Calculations on monoclinic ordered LaGe0.5Si0.5 (space group P21/m) with r²SCAN yield a unit cell volume (8 atoms) of 211.7 Å³.
Calculations on tetragonal Sc2Mg2Ag (space group I4/mmm) with r²SCAN yield a unit cell volume of 219.6 Å³ and a number of atoms in the cell of 10.
With r²SCAN, we obtain for BaAu2HfSe3S (space group P1) a unit cell volume (Z = 1) of 229.0 Å³.
With GGA-PBEsol, we obtain for Ba3HfTi2O9 (space group P-3m1) a unit cell volume (15 atoms) of 196.1 Å³ and a volume per atom of 13.07 Å³.